Calculated properties

Sn6Mn6Dy (space group P6/mmm) / r2SCAN / conventional cell volume 250.8 Å³ / number of formula units Z 1
ordered MoS0.5Se1.5 (space group C2/m) / r2SCAN+D3(BJ) / cell volume (24 atoms) 476.8 Å³ / volume per atom 19.87 Å³
GaTaY (space group P4/nmm) / PBEsol / volume of the conventional unit cell (Z = 2) 126.7 Å³
Cu4HfO4 (space group I41/a) / r2SCAN / volume of the unit cell 862.6 Å³ / number of atoms in the cell 72
MgLiKTe2 (space group Cm) / vdW-DF-C09 / cell volume (10 atoms) 309.0 Å³
RaAs2O6 (space group P-31m) / r2SCAN+rVV10 / unit cell volume (9 atoms) 125.1 Å³ / volume per atom 13.90 Å³
WCaSe4 (space group P2/c) / r2SCAN / volume of the conventional unit cell (12 atoms) 306.6 Å³ / volume per atom 25.55 Å³
InZnLi (space group Pnma) / r2SCAN / cell volume (12 atoms) 216.7 Å³ / volume per atom 18.06 Å³
rhombohedral AlBiO3 (space group R3c) / r2SCAN+rVV10 / unit cell volume (hexagonal axes, Z = 6) 329.7 Å³ / volume per atom 10.99 Å³
cubic germanium(II) sulfide (space group Fm-3m) / rev-vdW-DF2 / unit cell volume (Z = 4) 158.4 Å³
gamma-Nb4N3 (space group I4/mmm) / PBEsol / unit cell volume 163.0 Å³ / number of formula units Z 2
V4Sr3O12 (space group P4/mmm) / r2SCAN / unit cell volume 220.2 Å³ / number of atoms in the cell 19
germanium carbide (space group R3m) / r2SCAN / cell volume (hexagonal axes, Z = 24) 571.6 Å³ / volume per atom 11.91 Å³
Ru8MnTi3Zr12O4 (space group R-3m) / r2SCAN / unit cell volume (hexagonal axes) 1336 Å³ / number of atoms in the cell 84
magnesium tin nitride (space group R-3m) / B1WC / conventional cell volume (hexagonal axes, 12 atoms) 132.2 Å³
In2NaAgTe4 (space group Amm2) / PET-OMAD-S (machine-learned potential) / unit-cell volume 560.9 Å³ / number of atoms in the cell 16
AuBr3 (space group R-3m) / PBEsol / volume of the unit cell (hexagonal axes) 352.8 Å³ / number of atoms in the cell 12
PdRhBaSb2 (space group P4/nmm) / r2SCAN / cell volume (10 atoms) 237.8 Å³ / volume per atom 23.78 Å³
IrLaSr (space group P3m1) / HSE06 / volume of the unit cell 109.0 Å³ / number of atoms in the cell 3
Hf3Mn2Si4 (space group C2/m) / r2SCAN / unit cell volume 271.6 Å³ / number of atoms in the cell 18 / volume per atom 15.09 Å³
tistarite (titanium sesquioxide) / AM05 / unit cell volume (hexagonal axes) 307.4 Å³ / number of atoms in the cell 30
Rb2SiAs2 (space group Ibam) / HSE06 / conventional cell volume (20 atoms) 654.4 Å³
La4GeTeSe2 (space group P2/m) / r2SCAN+rVV10 / unit cell volume (8 atoms) 242.3 Å³
Y5Mo2O12 (space group C2/m) / r2SCAN / cell volume V (Z = 2) 500.1 Å³
HfCoB (space group P-62m) / LDA / unit cell volume 100.4 Å³ / number of atoms in the cell 9
baddeleyite-type TiO2 (space group P21/c) / PBE / conventional cell volume (Z = 4) 119.6 Å³
UMgRa2O6 (space group P63mc) / r2SCAN / conventional cell volume 322.6 Å³ / number of formula units Z 2 / volume per atom 16.13 Å³
L21 TiCo2Si / BEEF-vdW / volume of the unit cell (Z = 4) 191.2 Å³
GaPtCoTi (space group F-43m) / r2SCAN / unit cell volume 223.8 Å³ / number of formula units Z 4
TiTa3 (space group Fm-3m) / MACE-MPA-0 (machine-learned potential) / cell volume 286.2 Å³ / number of formula units Z 4
AlGa6N7 (space group C2/m) / PBE / unit cell volume 267.2 Å³ / number of formula units Z 2
aluminium tantalate (space group Cmmm) / PET-OMat-S (machine-learned potential) / conventional cell volume 127.3 Å³ / number of formula units Z 2 / volume per atom 10.61 Å³